ZnAl2GeN4 in I-42m was studied in DFT (r2SCAN), where its shear modulus equals 117 GPa and its E equals 294 GPa.
Within DFT (r2SCAN), YbAuSb in P6_3mc, hexagonal is found to have a shear modulus of 25.6 GPa, an E of 68.2 GPa, a ν of 0.33, a ρ of 11.3 g/cm³, a bulk modulus −V(∂P/∂V) of 63.2 GPa and a universal elastic anisotropy (AU) of 0.97.
HgIn2Te in R-3m, rhombohedral was studied in r2SCAN+rVV10, where its shear modulus equals 16 GPa and its E equals 42 GPa.
In2AlN3 in Cm, monoclinic was studied in DFT (r2SCAN), where its shear modulus equals 72 GPa and its E equals 188 GPa.
In experiments on KCaF3 (Pnma), the density is 2.67 g/cm³ (single crystal, laser host, lightly Yb-doped). cubic potassium calcium fluoride was studied in DFT (r2SCAN), where its shear modulus equals 28.0 GPa, its E equals 71.9 GPa, its ν equals 0.28, its ρ equals 2.62 g/cm³, its bulk modulus −V(∂P/∂V) equals 54.8 GPa and its universal elastic anisotropy (AU) equals 1.6.
Within DFT (r2SCAN), ScOsP in Ima2, orthorhombic is found to have a shear modulus of 114 GPa and an E of 289 GPa.
Ba3SiF in C2/m, monoclinic was studied in r2SCAN+rVV10, where its shear modulus equals 9.9 GPa, its E equals 25.1 GPa, its ν equals 0.26, its ρ equals 4.18 g/cm³, its bulk modulus −V(∂P/∂V) equals 16.6 GPa and its universal elastic anisotropy (AU) equals 1.4.
Within DFT (r2SCAN), Pd3Cu5 in Cmmm, orthorhombic is found to have a shear modulus of 45 GPa and an E of 124 GPa.
Within DFT (r2SCAN), Cu2ZrTeSeS in C2/m, monoclinic is found to have a shear modulus of 20.3 GPa, an E of 52.2 GPa, a ν of 0.29, a ρ of 5.45 g/cm³, a bulk modulus −V(∂P/∂V) of 37.0 GPa and a universal elastic anisotropy (AU) of 0.83.
K2HfTe2Cl in P6_3/mmc, hexagonal was studied in r2SCAN+rVV10, where its shear modulus equals 21 GPa and its E equals 53 GPa.
Co2MnSn in P4/mmm was studied in DFT (r2SCAN), where its shear modulus equals 89.6 GPa, its E equals 224 GPa, its ν equals 0.25, its ρ equals 9.11 g/cm³, its bulk modulus −V(∂P/∂V) equals 151 GPa and its universal elastic anisotropy (AU) equals 0.71.
Ti5Tl in R32, rhombohedral was studied in DFT (r2SCAN), where its shear modulus equals 56 GPa and its E equals 145 GPa.
NiMnVS4 in Imma, orthorhombic was studied in DFT (r2SCAN), where its shear modulus equals 44.0 GPa, its E equals 112 GPa, its ν equals 0.27, its ρ equals 4.14 g/cm³, its bulk modulus −V(∂P/∂V) equals 80.8 GPa and its universal elastic anisotropy (AU) equals 0.20.
Au3Zn in I4/mmm was studied in DFT (r2SCAN), where its shear modulus equals 29.0 GPa, its E equals 81.7 GPa, its ν equals 0.41, its ρ equals 16.4 g/cm³, its bulk modulus −V(∂P/∂V) equals 146 GPa and its universal elastic anisotropy (AU) equals 0.84.
perovskite-type PrRh3B was studied in DFT (r2SCAN), where its shear modulus equals 81.3 GPa, its E equals 212 GPa, its ν equals 0.31, its ρ equals 9.98 g/cm³, its bulk modulus −V(∂P/∂V) equals 182 GPa and its universal elastic anisotropy (AU) equals 0.21.
Within DFT (r2SCAN), Ba3Ca2Si2N6 in C2/c, monoclinic is found to have a shear modulus of 36 GPa and an E of 93 GPa.
Au5SnGe in P4/mmm was studied in DFT (r2SCAN), where its shear modulus equals 9.5 GPa, its E equals 27.7 GPa, its ν equals 0.46, its ρ equals 14.5 g/cm³, its bulk modulus −V(∂P/∂V) equals 106 GPa and its universal elastic anisotropy (AU) equals 3.7.
NaCoPO4 (sodium cobalt phosphate) in P2_1/c, monoclinic was studied in r2SCAN+U, where its shear modulus equals 19.7 GPa, its E equals 52.3 GPa, its ν equals 0.33, its ρ equals 3.04 g/cm³, its bulk modulus −V(∂P/∂V) equals 48.4 GPa and its universal elastic anisotropy (AU) equals 0.43.
Rb2Na2IrO4 in P2_1/c, monoclinic was studied in DFT (r2SCAN), where its shear modulus equals 19.2 GPa, its E equals 50.7 GPa, its ν equals 0.32, its ρ equals 5.18 g/cm³, its bulk modulus −V(∂P/∂V) equals 48.1 GPa and its universal elastic anisotropy (AU) equals 2.0.
VRhPt in Cmcm was studied in DFT (r2SCAN), where its shear modulus equals 113 GPa, its E equals 296 GPa, its ν equals 0.32, its ρ equals 13.9 g/cm³, its bulk modulus −V(∂P/∂V) equals 268 GPa and its universal elastic anisotropy (AU) equals 0.19.
Within DFT (r2SCAN), SrHf4S8 in R-3m is found to have a shear modulus of 30.3 GPa, an E of 74.1 GPa, a ν of 0.22, a ρ of 5.44 g/cm³, a bulk modulus −V(∂P/∂V) of 39.3 GPa and a universal elastic anisotropy (AU) of 1.9.
NbOF3 (niobium oxytrifluoride) in P2_12_12_1, orthorhombic was studied in DFT (r2SCAN), where its shear modulus equals 28.4 GPa, its E equals 66.9 GPa, its ν equals 0.18, its ρ equals 4.14 g/cm³, its bulk modulus −V(∂P/∂V) equals 33.5 GPa and its universal elastic anisotropy (AU) equals 0.40.
Within DFT (r2SCAN), Ti3Ni4Zn in R-3m, rhombohedral is found to have a shear modulus of 54.4 GPa, an E of 147 GPa, a ν of 0.36, a ρ of 7.13 g/cm³, a bulk modulus −V(∂P/∂V) of 171 GPa and a universal elastic anisotropy (AU) of 0.42.
BaMg2AuZn in I4mm, tetragonal was studied in DFT (r2SCAN), where its shear modulus equals 14.6 GPa, its E equals 39.3 GPa, its ν equals 0.34, its ρ equals 5.84 g/cm³, its bulk modulus −V(∂P/∂V) equals 42.1 GPa and its universal elastic anisotropy (AU) equals 0.59.
NiPS in Pbcn, orthorhombic was studied in r2SCAN+rVV10, where its shear modulus equals 51.8 GPa, its E equals 126 GPa, its ν equals 0.22, its ρ equals 4.32 g/cm³, its bulk modulus −V(∂P/∂V) equals 51.4 GPa and its universal elastic anisotropy (AU) equals 6.9.
Within DFT (r2SCAN), CoGa2Al6 in P-62m is found to have a shear modulus of 43.0 GPa, an E of 111 GPa, a ν of 0.29, a ρ of 4.25 g/cm³, a bulk modulus −V(∂P/∂V) of 83.1 GPa and a universal elastic anisotropy (AU) of 0.66.
ErBi2O4I in P4/mmm, tetragonal was studied in DFT (r2SCAN), where its shear modulus equals 42.9 GPa, its E equals 108 GPa, its ν equals 0.26, its ρ equals 8.82 g/cm³, its bulk modulus −V(∂P/∂V) equals 67.8 GPa and its universal elastic anisotropy (AU) equals 1.3.
Within DFT (r2SCAN), Tb2Os2Al in Immm is found to have a shear modulus of 37 GPa and an E of 102 GPa.
WMoCr4 in F-43m, cubic was studied in DFT (r2SCAN), where its shear modulus equals 68.4 GPa, its E equals 190 GPa, its ν equals 0.39, its ρ equals 10.5 g/cm³, its bulk modulus −V(∂P/∂V) equals 284 GPa and its universal elastic anisotropy (AU) equals 3.3.
VCo7 in Fm-3m, cubic was studied in DFT (r2SCAN), where its shear modulus equals 104 GPa, its E equals 262 GPa, its ν equals 0.26, its ρ equals 8.73 g/cm³, its bulk modulus −V(∂P/∂V) equals 179 GPa and its universal elastic anisotropy (AU) equals 1.5.
Sc2NiPd in P4/mmm, tetragonal was studied in DFT (r2SCAN), where its shear modulus equals 44.2 GPa, its E equals 118 GPa, its ν equals 0.33, its ρ equals 6.30 g/cm³, its bulk modulus −V(∂P/∂V) equals 119 GPa and its universal elastic anisotropy (AU) equals 0.03.
Hf3NbC2As2 in P3m1, trigonal was studied in DFT (r2SCAN), where its shear modulus equals 119 GPa, its E equals 296 GPa, its ν equals 0.24, its ρ equals 10.8 g/cm³, its bulk modulus −V(∂P/∂V) equals 188 GPa and its universal elastic anisotropy (AU) equals 0.38.